compound, symmetry, theory, result
InAl5AsSb5, P3m1, HSE, cell volume V (Z = 1) 350.0 Å³
KSnS3, P-1, LDA, cell volume V 249.5 Å³; number of atoms in the cell 10
PtCd3, C2/m, LDA, cell volume V 141.7 Å³; number of atoms in the cell 8
Hg3MgSe4, "P-43m, #215", PET-OMAD-S (machine-learned potential), cell volume V 224.8 Å³; number of formula units Z 1; volume per atom 28.09 Å³